- baddeleyite titania, valence-band holes: HSE06 with spin–orbit coupling Seebeck coefficient S at T = 300 K and doping concentration 1e+18 cm⁻³ 629 μV/K, Seebeck coefficient S at T = 300 K and doping concentration 1e+19 cm⁻³ 433 μV/K, Seebeck coefficient S at T = 300 K and doping concentration 1e+20 cm⁻³ 253 μV/K, Seebeck coefficient S at T = 300 K and doping concentration 1e+21 cm⁻³ 114 μV/K
- CsCl-type thallium(I) iodide, valence-band holes: HSE06 with spin–orbit coupling Seebeck coefficient S at T = 300 K and doping concentration 1e+18 cm⁻³ 510 μV/K, Seebeck coefficient S at T = 300 K and doping concentration 1e+19 cm⁻³ 323 μV/K, Seebeck coefficient S at T = 300 K and doping concentration 1e+20 cm⁻³ 206 μV/K, Seebeck coefficient S at T = 300 K and doping concentration 1e+21 cm⁻³ 135 μV/K
- CaMg2WN4 (Pmn2_1), valence-band holes: HSE06 with spin–orbit coupling Seebeck coefficient S at T = 300 K and doping concentration 1e+18 cm⁻³ 719 μV/K, Seebeck coefficient S at T = 300 K and doping concentration 1e+19 cm⁻³ 522 μV/K, Seebeck coefficient S at T = 300 K and doping concentration 1e+20 cm⁻³ 332 μV/K, Seebeck coefficient S at T = 300 K and doping concentration 1e+21 cm⁻³ 172 μV/K
- Ba2SrTi3O9 (Cmm2), valence-band holes: r2SCAN with spin–orbit coupling Seebeck coefficient S at T = 300 K and doping concentration 1e+18 cm⁻³ 637 μV/K, Seebeck coefficient S at T = 300 K and doping concentration 1e+19 cm⁻³ 439 μV/K, Seebeck coefficient S at T = 300 K and doping concentration 1e+20 cm⁻³ 247 μV/K, Seebeck coefficient S at T = 300 K and doping concentration 1e+21 cm⁻³ 77 μV/K
- orthorhombic digallium triselenide, electrons as charge carriers: HSE06 with spin–orbit coupling Seebeck coefficient S at T = 300 K and doping concentration 1e+18 cm⁻³ -267 μV/K, Seebeck coefficient S at T = 300 K and doping concentration 1e+19 cm⁻³ -103 μV/K, Seebeck coefficient S at T = 300 K and doping concentration 1e+20 cm⁻³ -52 μV/K
- Ca2(BO3)Cl (P2_1/c), valence-band holes: HSE06 with spin–orbit coupling (remark: The holes are so heavy that they may hop rather than move in bands, which the calculation assumes) Seebeck coefficient S at T = 300 K and doping concentration 1e+18 cm⁻³ 722 μV/K, Seebeck coefficient S at T = 300 K and doping concentration 1e+19 cm⁻³ 524 μV/K, Seebeck coefficient S at T = 300 K and doping concentration 1e+20 cm⁻³ 327 μV/K, Seebeck coefficient S at T = 300 K and doping concentration 1e+21 cm⁻³ 141 μV/K
- Ruddlesden–Popper La2Ag2Ti3O10, valence-band holes: HSE06 with spin–orbit coupling Seebeck coefficient S at T = 300 K and doping concentration 1e+18 cm⁻³ 826 μV/K, Seebeck coefficient S at T = 300 K and doping concentration 1e+19 cm⁻³ 628 μV/K, Seebeck coefficient S at T = 300 K and doping concentration 1e+20 cm⁻³ 430 μV/K, Seebeck coefficient S at T = 300 K and doping concentration 1e+21 cm⁻³ 235 μV/K
- Ge3Te2Se (P3m1), electrons as charge carriers: HSE06 with spin–orbit coupling Seebeck coefficient S at T = 300 K and doping concentration 1e+18 cm⁻³ -422 μV/K, Seebeck coefficient S at T = 300 K and doping concentration 1e+20 cm⁻³ -85 μV/K, Seebeck coefficient S at T = 300 K and doping concentration 1e+21 cm⁻³ -57 μV/K
- cubic strontium germanate, valence-band holes: r2SCAN with spin–orbit coupling (remark: The undoped crystal's own electrons and holes change the coefficient by 10 μV/K or more up to 10¹⁹ per cm³ at 900 K, and the second set's often at heavier doping and lower temperature too. Those values hang on the gap, and on giving electrons and holes the same relaxation time. r2SCAN usually makes a gap too narrow. HSE06 gives these bands a gap of 2.01 eV) Seebeck coefficient S at T = 300 K and doping concentration 1e+18 cm⁻³ 702 μV/K, Seebeck coefficient S at T = 300 K and doping concentration 1e+19 cm⁻³ 504 μV/K, Seebeck coefficient S at T = 300 K and doping concentration 1e+20 cm⁻³ 310 μV/K, Seebeck coefficient S at T = 300 K and doping concentration 1e+21 cm⁻³ 137 μV/K
- MgGaAlSe4 (I-4), holes: r2SCAN with spin–orbit coupling Seebeck coefficient S at T = 300 K and doping concentration 1e+18 cm⁻³ 571 μV/K, Seebeck coefficient S at T = 300 K and doping concentration 1e+19 cm⁻³ 376 μV/K, Seebeck coefficient S at T = 300 K and doping concentration 1e+20 cm⁻³ 203 μV/K, Seebeck coefficient S at T = 300 K and doping concentration 1e+21 cm⁻³ 79 μV/K
- Ag2CdSnTe4 (I-42m), holes: HSE06 with spin–orbit coupling Seebeck coefficient S at T = 300 K and doping concentration 1e+18 cm⁻³ 401 μV/K, Seebeck coefficient S at T = 300 K and doping concentration 1e+19 cm⁻³ 223 μV/K, Seebeck coefficient S at T = 300 K and doping concentration 1e+20 cm⁻³ 94 μV/K, Seebeck coefficient S at T = 300 K and doping concentration 1e+21 cm⁻³ 29 μV/K
- TlBe2F5 (C2/c), electrons: HSE06 with spin–orbit coupling Seebeck coefficient S at T = 300 K and doping concentration 1e+18 cm⁻³ -468 μV/K, Seebeck coefficient S at T = 300 K and doping concentration 1e+19 cm⁻³ -274 μV/K, Seebeck coefficient S at T = 300 K and doping concentration 1e+20 cm⁻³ -111 μV/K
- copper thiophosphate (Pmn2_1), valence-band holes: r2SCAN with spin–orbit coupling (remark: The undoped crystal's own electrons and holes change the coefficient by 10 μV/K or more up to 10¹⁸ per cm³ at 900 K, and the second set's often at heavier doping and lower temperature too. Those values hang on the gap, and on giving electrons and holes the same relaxation time. r2SCAN usually makes a gap too narrow. HSE06 gives these bands a gap of 2.24 eV) Seebeck coefficient S at T = 300 K and doping concentration 1e+18 cm⁻³ 566 μV/K, Seebeck coefficient S at T = 300 K and doping concentration 1e+19 cm⁻³ 371 μV/K, Seebeck coefficient S at T = 300 K and doping concentration 1e+20 cm⁻³ 194 μV/K, Seebeck coefficient S at T = 300 K and doping concentration 1e+21 cm⁻³ 76 μV/K
- CsAgCl2 (P4/nmm), valence-band holes: r2SCAN with spin–orbit coupling Seebeck coefficient S at T = 300 K and doping concentration 1e+18 cm⁻³ 690 μV/K, Seebeck coefficient S at T = 300 K and doping concentration 1e+19 cm⁻³ 492 μV/K, Seebeck coefficient S at T = 300 K and doping concentration 1e+20 cm⁻³ 293 μV/K, Seebeck coefficient S at T = 300 K and doping concentration 1e+21 cm⁻³ 99 μV/K
- Ba2(NO3)(OH)3 (P-62m), electrons as charge carriers: HSE06 with spin–orbit coupling (remark: The electrons are so heavy that they may hop rather than move in bands, which the calculation assumes) Seebeck coefficient S at T = 300 K and doping concentration 1e+18 cm⁻³ -679 μV/K, Seebeck coefficient S at T = 300 K and doping concentration 1e+19 cm⁻³ -481 μV/K, Seebeck coefficient S at T = 300 K and doping concentration 1e+20 cm⁻³ -287 μV/K, Seebeck coefficient S at T = 300 K and doping concentration 1e+21 cm⁻³ -120 μV/K
- CaRh2O4 (Pnma), valence-band holes: r2SCAN with spin–orbit coupling (remark: The undoped crystal's own electrons and holes change the coefficient by 10 μV/K or more up to 10¹⁹ per cm³ at 900 K, and the second set's often at heavier doping and lower temperature too. Those values, of which some even have their sign reversed, hang on the gap, and on giving electrons and holes the same relaxation time. r2SCAN usually makes a gap too narrow. HSE06 gives these bands a gap of 2.76 eV; The holes are so heavy that they may hop rather than move in bands, which the calculation assumes) Seebeck coefficient S at T = 300 K and doping concentration 1e+18 cm⁻³ 757 μV/K, Seebeck coefficient S at T = 300 K and doping concentration 1e+19 cm⁻³ 558 μV/K, Seebeck coefficient S at T = 300 K and doping concentration 1e+20 cm⁻³ 361 μV/K, Seebeck coefficient S at T = 300 K and doping concentration 1e+21 cm⁻³ 177 μV/K